First-principles data

At the RPBE level, hcp cadmium shows a cell volume (2 atoms) of 48.44 Å³.
At the PBEsol level, tetragonal silver lanthanum titanium oxide AgLaTiO$_4$ (space group P4/nmm) shows a cell volume (Z = 2) of 191.5 Å³.
According to HSE03+SOC, trigonal BaY intermetallic (space group P-3m1) has a cell volume (Z = 2) of 177.8 Å³ and a volume per atom of 44.45 Å³.
According to PET-MAD-S 1.6 (machine-learned potential), orthorhombic indium silicide InSi (space group Cmcm) has a cell volume (Z = 4) of 177.1 Å³ and a volume per atom of 22.14 Å³.
At the LDA level, beta′-AgCd shows a cell volume (2 atoms) of 34.24 Å³ and a volume per atom of 17.12 Å³.
At the PBE level, K2S (space group Fm-3m) shows a cell volume (12 atoms) of 416.4 Å³.
According to CHGNet 0.3.0 (machine-learned potential), γ′-tetranickel nitride has a cell volume of 51.29 Å³ and a number of formula units Z of 1.
According to PBEsol, hexagonal Ti$_4$AlC$_2$Se (space group P-6m2) has a cell volume (Z = 1) of 107.1 Å³.
At the r2SCAN+rVV10 level, trigonal tin hafnium rhenium sulfide SnHfReS$_6$ (space group P3m1) shows a cell volume of 195.4 Å³ and a number of atoms in the cell of 9.
According to HSE06+D3, trigonal BiSb$_5$Se$_6$Te$_3$ (space group P3m1) has a cell volume of 435.6 Å³ and a number of atoms in the cell of 15.
According to SevenNet-l3i5 (machine-learned potential), rhombohedral tungsten ruthenium silicide WRu$_3$Si$_4$ (space group R3) has a cell volume (hexagonal axes) of 326.4 Å³ and a number of atoms in the cell of 24.
According to vdW-DF-C09, trigonal lithium molybdenum selenide LiMo$_3$Se$_6$ (space group P-3m1) has a cell volume of 189.3 Å³ and a number of formula units Z of 1.